DFT results

Formula  Space group  System  Functional  Smallest principal plasma frequency ħω_p [eV]  Median-to-maximum ratio of the plasma frequencies along the three principal axes  Width of the transparency window above the lowest plasmon [eV]  Reflectance at 1550 nm [%]  Plasmonic figure of merit −ε′/ε″ at 1550 nm  CIE L*
Sr5Zr2Ti2NbN10  P4  wavelength: 1550, thickness: 10  r2SCAN+rVV10  0.99  1  1.75  50  0.29  52